First-principles data

[rVV10] rhombohedral BrFeTe (R3m, no. 160) (remark: not the ground state): cell volume (hexagonal axes) = 221.0 Å³, number of atoms in the cell = 9, volume per atom = 24.55 Å³
[r²SCAN+rVV10] rhombohedral Bi2ITe (R-3m, no. 166): unit cell volume (hexagonal axes) = 915.8 Å³, number of atoms in the cell = 24
[DFT (r2SCAN)] hexagonal B6MgNb2 (P6/mmm, no. 191): cell volume V (9 atoms) = 82.60 Å³, volume per atom = 9.178 Å³
[r²SCAN+rVV10] orthorhombic AgSb (Pmma, no. 51): cell volume (8 atoms) = 179.4 Å³
[DFT-PBEsol] trigonal BiNa3Nb2O9 (P-3m1, no. 164): cell volume V (Z = 1) = 192.1 Å³
[DFT (r2SCAN)] tetragonal YZnZr2 (P4mm, no. 99): cell volume V = 92.60 Å³, number of formula units Z = 1, volume per atom = 23.15 Å³
[rev-vdW-DF2] orthorhombic CN2OSe2 (P2_12_12_1, no. 19): volume of the unit cell = 435.3 Å³, number of atoms in the cell = 24, volume per atom = 18.14 Å³
[DFT (r2SCAN)] monoclinic P4Si3 (C2/m, no. 12): unit cell volume (Z = 4) = 654.9 Å³
[r²SCAN+SOC] tetragonal CuGa3Y2Zn4 (P-4m2, no. 115): unit cell volume = 175.6 Å³, number of formula units Z = 1
[hybrid DFT (HSE06)] rhombohedral Al3In2Sb5 (R3m, no. 160): unit cell volume (hexagonal axes) = 945.9 Å³, number of formula units Z = 3
[DFT-PBE] orthorhombic Lu7Ru2Te2 (Imm2, no. 44): unit cell volume (22 atoms) = 552.9 Å³
[r²SCAN+rVV10] monoclinic C4H8F4O2Te (C2/c, no. 15): volume of the conventional unit cell = 711.4 Å³, number of formula units Z = 4, volume per atom = 9.360 Å³
[r²SCAN+U+rVV10] monoclinic Br6CrRu (P2/c, no. 13): cell volume (Z = 2) = 425.6 Å³
[MS2] cubic AlNiTcTi (F-43m, no. 216): cell volume = 213.6 Å³, number of atoms in the cell = 16
[DFT (r2SCAN)] tetragonal AlLa2Pd4Si3 (P-4m2, no. 115): volume of the conventional unit cell (Z = 1) = 186.2 Å³, volume per atom = 18.62 Å³
[B3PW91] hexagonal CsTe4TlY2 (P-6m2, no. 187): cell volume (Z = 1) = 300.0 Å³
[rev-vdW-DF2] monoclinic AsCaMg2P (Cm, no. 8): volume of the unit cell = 222.9 Å³, number of formula units Z = 2, volume per atom = 22.29 Å³
[DFT-PBEsol] Cu2ZrAs2 (P-3m1): conventional cell volume (Z = 1) = 83.38 Å³, volume per atom = 16.68 Å³
[MS-B86bl] LiTiPtGa (F-43m): unit-cell volume (Z = 4) = 227.7 Å³, volume per atom = 14.23 Å³
[r²SCAN+rVV10] TbBiTe3 (Fddd): unit cell volume (80 atoms) = 2890 Å³
[DFT-PBEsol] K2NiF4-type strontium orthostannate (I4/mmm, no. 139): conventional cell volume (Z = 2) = 207.3 Å³, volume per atom = 14.81 Å³
[r²SCAN+rVV10] orthorhombic strontium pyrotantalate (Sr2Ta2O7) (Cmc2_1, no. 36): volume of the conventional unit cell = 607.2 Å³, number of atoms in the cell = 44, volume per atom = 13.80 Å³
[r²SCAN+U] Fe6In7GaO21 (Pm): cell volume = 824.6 Å³, number of formula units Z = 2, volume per atom = 11.78 Å³
[PBE0] tetragonal AgCs5O2Te (P4/mmm, no. 123): volume of the conventional unit cell (Z = 1) = 355.9 Å³, volume per atom = 39.55 Å³
[DFT (r2SCAN)] orthorhombic BeHgS2 (Pmn2_1, no. 31): conventional cell volume (Z = 2) = 155.2 Å³
[DFT (r2SCAN)] cubic AgNiV6 (Pm-3, no. 200): cell volume V (8 atoms) = 106.6 Å³
[r²SCAN+rVV10] tetragonal BiBrO2Sn (P4/mmm, no. 123): volume of the unit cell (Z = 2) = 195.1 Å³, volume per atom = 19.51 Å³
[hybrid DFT (HSE06)] monoclinic Ba2BiO6Ta (C2/m, no. 12): unit-cell volume = 313.6 Å³, number of atoms in the cell = 20, volume per atom = 15.68 Å³
[rigid-ion Morse (force field)] tetragonal strontium orthosilicate (Sr2SiO4) (I4/mmm, no. 139): conventional cell volume = 174.8 Å³, number of formula units Z = 2
[r²SCAN+rVV10] GaNV2 MAX phase: unit cell volume (8 atoms) = 92.32 Å³
[r²SCAN+U] trigonal MnO6SeSr (P312, no. 149): unit cell volume (9 atoms) = 113.0 Å³
[r²SCAN+rVV10] zinc-blende magnesium telluride: unit cell volume = 267.3 Å³, number of atoms in the cell = 8